At the r2SCAN+rVV10 level, YBiI6 (C2) shows an energy of formation of -1.1 eV per atom.

At the SevenNet-0 (machine-learned potential) level, rhombohedral Be₃Mg₄S₆Se (R3m) shows an energy of formation of -1.1 eV per atom.

At the HSE06 level, orthorhombic Pd₂Sc₇Te₂ (Imm2) shows an energy of formation of -0.9 eV per atom.

At the PET-OMAD-S (machine-learned potential) level, Al4NAs2Sb (I-4) shows an energy of formation of -0.4 eV per atom.

According to r²SCAN, orthorhombic CuHf₂LaP₄ (Cmcm) has an energy of formation of -1.2 eV per atom.

According to r²SCAN, tetragonal Ga₂Ag₆Ca (P4/mmm) has an energy of formation of -0.2 eV per atom.

At the PBE level, tetragonal CuLaOTe (P4/nmm) shows an energy of formation of -1.9 eV per atom.

At the RPA@r2SCAN level, tetragonal ZnCN₂ (I4̄m2) shows an energy of formation of -0.1 eV per atom.